crystal & space group & method & result \\
\hline
hexagonal AlTi$_2$O & P6$_3$/mmc & r²SCAN & elastic constant (C11) 301 GPa; elastic constant (C12) 78.1 GPa; elastic constant (C13) 114 GPa; elastic constant (C33) 301 GPa; elastic constant (C44) 118 GPa \\
orthorhombic NH$_4$CaCl$_3$ & Pmc2$_1$ & r²SCAN & elastic constant (C44) 18.5 GPa; elastic constant (C55) 11.5 GPa; elastic constant (C66) 11.2 GPa \\
tetragonal In$_2$CuZr & P4/mmm & r²SCAN & elastic constant (C11) 161 GPa; elastic constant (C12) 70.2 GPa; elastic constant (C13) 70.6 GPa; elastic constant (C33) 170 GPa; elastic constant (C44) 68.0 GPa; elastic constant (C66) 62.0 GPa \\
Ba2YAg5S6 & C2/m & r²SCAN & elastic constant (C44) 15.8 GPa; elastic constant (C55) 23.4 GPa; elastic constant (C66) 29.2 GPa; elastic constant (C15) 7.8 GPa; elastic constant (C25) -1.1 GPa; elastic constant (C35) 13.2 GPa \\
FeIn(AsO4)2 & I-4m2 & r²SCAN+U and HSE06 & elastic constant (C11) 243 GPa; elastic constant (C12) 72.9 GPa; elastic constant (C13) 129 GPa; elastic constant (C33) 369 GPa; elastic constant (C44) 66.2 GPa; elastic constant (C66) 34.8 GPa \\
Ag2Zn & C2/m & r²SCAN & elastic constant (C44) 46.7 GPa; elastic constant (C55) 30.1 GPa; elastic constant (C66) 27.0 GPa; elastic constant (C15) -18.0 GPa; elastic constant (C25) -5.7 GPa; elastic constant (C35) 25.4 GPa \\
monoclinic CuVO$_7$Se$_2$ & P2$_1$/c & r²SCAN+rVV10 & elastic constant (C44) 56.8 GPa; elastic constant (C55) 17.4 GPa; elastic constant (C66) 11.9 GPa; elastic constant (C15) -2.0 GPa; elastic constant (C25) 1.4 GPa; elastic constant (C35) -12.5 GPa \\
monoclinic Pt$_2$Pd$_8$Mn & C2/m & r²SCAN & elastic constant (C11) 285 GPa; elastic constant (C12) 166 GPa; elastic constant (C13) 118 GPa; elastic constant (C22) 241 GPa; elastic constant (C23) 169 GPa; elastic constant (C33) 283 GPa \\